Calculated properties

Calculations on Cu₇PS₆ (P2₁3) with r2SCAN with spin–orbit coupling yield a valence spin splitting of 0.00 meV and a conduction spin splitting of 0.00 meV.

Calculations on the V(Ti) defect in barium platinum titanium oxide Ba₄PtTi₂O₁₀ (Cmce) (in the growth environment that most promotes this defect) with r2SCAN with HSE06 band edges yield a formation energy with Fermi level at valence band top (charge +1) of 2.99 eV, a formation energy with Fermi level at valence band top (charge -1) of 4.67 eV and a formation energy with Fermi level at valence band top (charge -3) of 7.47 eV.